Simulation summary

compound & space group & functional & result \\
\hline
Sc₂Te₃ & R3̄c & r2SCAN+rVV10 & electron density of states mass 3.2 m_e; effective density of conduction states at 300 K 1.5e+20 per cm³; distance to the next conduction band 0.00 eV; hole mass 0.21 m_e; hole density of states mass 0.23 m_e; effective density of valence states at 300 K 2.7e+18 per cm³ \\
CuPtF₆ & Cc & DFT-r2SCAN & electron density of states mass 11 m_e; effective density of conduction states at 300 K 9.2e+20 per cm³; distance to the next conduction band of its spin 0.00 eV; distance to the conduction bottom of the other spin 1.23 eV; hole mass 31 m_e; hole density of states mass 14 m_e \\
Ag₃VTe₄ & Pmn2₁ & r2SCAN+rVV10 & electron density of states mass 4.3 m_e; effective density of conduction states at 300 K 2.3e+20 per cm³; distance to the next conduction band 0.00 eV; hole mass 0.46 m_e; hole density of states mass 0.47 m_e; effective density of valence states at 300 K 8.1e+18 per cm³ \\
In4Br7 & R-3m & r2SCAN+rVV10 & electron density of states mass 0.65 m_e; effective density of conduction states at 300 K 1.3e+19 per cm³; distance to the next conduction band 0.05 eV; hole mass 3.7 m_e; hole density of states mass 7.0 m_e; effective density of valence states at 300 K 4.6e+20 per cm³ \\